With HSE, we obtain for Sr5Bi2OS (P4/mmm) a theoretical energy band gap of 1.47 eV.